{"formula": "InGa2P2Sb", "sg": "Cm", "xc": "DFT (r2SCAN)", "unit-cell volume (Z = 2) [Å³]": 295.6}
{"formula": "GaBP2", "sg": "P3m1", "xc": "DFT (PBEsol)", "unit-cell volume (4 atoms) [Å³]": 62.20}
{"formula": "α-PbO", "sg": "P4/nmm", "xc": "DFT (LDA)", "unit-cell volume [Å³]": 75.96, "number of atoms in the cell": 4}
{"formula": "La2Ni2Sn", "sg": "P4/mbm", "xc": "DFT (r2SCAN)", "unit-cell volume [Å³]": 224.5, "number of atoms in the cell": 10, "volume per atom [Å³]": 22.45}
{"formula": "CaGa2S4 (calcium thiogallate)", "sg": "Cccm", "xc": "DFT (r2SCAN)", "unit-cell volume (28 atoms) [Å³]": 621.0}
{"formula": "BiSbV2O8", "sg": "P2", "xc": "DFT (LDA)", "unit-cell volume (12 atoms) [Å³]": 173.6}
{"formula": "WMo5", "sg": "C2/m", "xc": "DFT (PBEsol)", "unit-cell volume [Å³]": 184.9, "number of formula units Z": 2}
{"formula": "MnW2Cl8", "sg": "P2/m", "xc": "r²SCAN+U+rVV10", "unit-cell volume (Z = 1) [Å³]": 261.9}
{"formula": "BiNi2ScO6", "sg": "R3", "xc": "r²SCAN+U", "unit-cell volume (hexagonal axes) [Å³]": 340.8, "number of atoms in the cell": 30}
{"formula": "Ga15MoSe40", "sg": "P1", "xc": "r²SCAN+rVV10", "unit-cell volume (56 atoms) [Å³]": 1436, "volume per atom [Å³]": 25.64}
{"formula": "ScGa2AlO6", "sg": "R3", "xc": "revPBE", "unit-cell volume (hexagonal axes) [Å³]": 312.8, "number of formula units Z": 3}
{"formula": "Pd2InSn", "sg": "P4/mmm", "xc": "WC", "unit-cell volume (4 atoms) [Å³]": 70.76}
{"formula": "Ru2GeSn", "sg": "P4/mmm", "xc": "DFT (r2SCAN)", "unit-cell volume [Å³]": 60.32, "number of formula units Z": 1}
{"formula": "Cu3Al", "sg": "Pm-3n", "xc": "DFT (r2SCAN)", "unit-cell volume (Z = 2) [Å³]": 97.82}
{"formula": "Ga4TeS3", "sg": "P3m1", "xc": "r²SCAN+D3(BJ)", "unit-cell volume [Å³]": 189.3, "number of formula units Z": 1, "volume per atom [Å³]": 23.66}
{"formula": "SrCaTa2O6", "sg": "I-42m", "xc": "DFT (r2SCAN)", "unit-cell volume [Å³]": 254.4, "number of atoms in the cell": 20}
{"formula": "Cu3In2Te2", "sg": "R-3m", "xc": "DFT (r2SCAN)", "unit-cell volume (hexagonal axes) [Å³]": 471.8, "number of atoms in the cell": 21, "volume per atom [Å³]": 22.47}
{"formula": "Ga2AlP3", "sg": "P3m1", "xc": "SevenNet-0 (machine-learned potential)", "unit-cell volume [Å³]": 125.2, "number of formula units Z": 1, "volume per atom [Å³]": 20.87}
{"formula": "EuMgAg", "sg": "Pnma", "xc": "DFT (PBE)", "unit-cell volume [Å³]": 317.2, "number of atoms in the cell": 12}
{"formula": "MgCdO2", "sg": "R-3m", "xc": "mBEEF", "unit-cell volume (hexagonal axes) [Å³]": 135.5, "number of formula units Z": 3}
{"formula": "CrRuO4", "sg": "I41md", "xc": "r²SCAN+U", "unit-cell volume (Z = 4) [Å³]": 246.2, "volume per atom [Å³]": 10.26}
{"formula": "Rb2AsSiH", "sg": "P21/m", "xc": "DFT (r2SCAN)", "unit-cell volume (Z = 2) [Å³]": 277.1}
{"formula": "RbLiSe", "sg": "P4/nmm", "xc": "DFT (r2SCAN)", "unit-cell volume (6 atoms) [Å³]": 159.7}
{"formula": "Ag2InGaS4", "sg": "C2/m", "xc": "DFT (r2SCAN)", "unit-cell volume [Å³]": 354.6, "number of formula units Z": 2}